Calculated properties

[r2SCAN+rVV10 with HSE06 band edges] CdI2-type hafnium disulfide, P-on-S substitution: emission width at 300 K (electron capture at charge 0) = 0.39 eV
[r2SCAN+U] BaCu2(PO4)2·H2O (space group P2_12_12_1): nearest neighbours (H–O) = 0.98 Å, nearest neighbours (P–O) = 1.51 Å, nearest neighbours (Cu–O) = 1.91 Å, nearest neighbours (Ba–O) = 2.72 Å
[r2SCAN+U] MnTaMoO6 (space group P4_2nm): energy above hull = 41 meV/atom, density = 6.82 g/cm³, formation energy with spin-orbit coupling = -2.489 eV/atom
[r²SCAN] Y2TaPt4Si3 (space group P-4m2): unscreened plasma energy of free electrons = 2.78 eV, least unscreened plasma energy over polarisations = 2.03 eV, lowest plasmon = 17.40 eV, sunlight absorbed by an opaque piece = 53 %, daylight through a 10 nm film = 33 %, width of hyperbolic range = 0.00 eV
[r²SCAN] KLa2TaO6 (space group C2/m), 300 K: cubic forces at classical thermal displacements percent of harmonic = 15, four phonon percent of heat carrying phonons scattering = 4, tunnelling percent of conductivity = 10
[r2SCAN+rVV10 shifted to the HSE06 gap] Rb3N2F9 (space group P321): refractive index at long wavelengths = 1.38, electronic permittivity = 1.91, refractive index at 589 nm = 1.39, birefringence at long wavelengths = 0.055, birefringence at 589 nm = 0.057, Abbe number = 65
[r2SCAN+rVV10] Ca5Bi3F (space group I4/mcm): computed band gap = 0.44 eV
[r²SCAN] Hf6PdCu (space group I4/mmm): reflectance (450 nm) = 52 %, reflectance (550 nm) = 63 %, reflectance (633 nm) = 63 %, reflectance (650 nm) = 63 %